Calculated properties

We ran r2SCAN on Hf2NbFe [P4/nmm] and found that its volume of the conventional unit cell is 857.3 Å³ and its number of formula units Z is 12.
We ran PBEsol on Zn6S5Se [P-4m2, no. 115] and found that its volume of the conventional unit cell (12 atoms) is 236.5 Å³.
We ran PBE on DyFe9Ge4 [I4/mcm] and found that its volume of the conventional unit cell is 762.2 Å³ and its number of atoms in the cell is 56.
When FrSrSb [Pnma, no. 62] is calculated with r2SCAN+rVV10, the volume of the conventional unit cell (12 atoms) is 530.3 Å³.
We ran BLYP on hexagonal InGaO3 and found that its volume of the conventional unit cell (Z = 2) is 123.3 Å³ and its volume per atom is 12.33 Å³.
We ran r2SCAN+rVV10 on LiErS2 [R-3m] and found that its volume of the conventional unit cell (hexagonal axes, 12 atoms) is 235.2 Å³ and its volume per atom is 19.60 Å³.
We ran HSE06 on Mg4Pd3In [P4/mmm, no. 123] and found that its volume of the conventional unit cell (Z = 1) is 138.5 Å³ and its volume per atom is 17.31 Å³.
We ran PBEsol on HfTaCN [P3m1, no. 156] and found that its volume of the conventional unit cell (4 atoms) is 44.79 Å³.
We ran r2SCAN on ZrMoN2 [Pnma, no. 62] and found that its volume of the conventional unit cell (16 atoms) is 176.2 Å³.
When CaP3NOF18 [P1] is calculated with r2SCAN+rVV10, the volume of the conventional unit cell is 301.2 Å³ and the number of atoms in the cell is 24.
We ran r2SCAN on Ti3CrCo4Si4 [Pm, no. 6] and found that its volume of the conventional unit cell is 151.4 Å³ and its number of atoms in the cell is 12.
We ran PBEsol+D3 on GaS [R-3m, no. 166] and found that its volume of the conventional unit cell (hexagonal axes) is 252.4 Å³, its number of atoms in the cell is 12 and its volume per atom is 21.03 Å³.
When Cs2VOF5 [Cm, no. 8] is calculated with r2SCAN, the volume of the conventional unit cell is 326.9 Å³, the number of atoms in the cell is 18 and the volume per atom is 18.16 Å³.
We ran PBE+D3 on Ni3B [Pnma, no. 62] and found that its volume of the conventional unit cell (16 atoms) is 146.6 Å³.
We ran PBE+D3(BJ) on rutile ZnF2 and found that its volume of the conventional unit cell is 72.01 Å³ and its number of atoms in the cell is 6.
We ran r2SCAN on Sr5Nb5O17 [Pnnm, no. 58] and found that its volume of the conventional unit cell is 742.0 Å³ and its number of formula units Z is 2.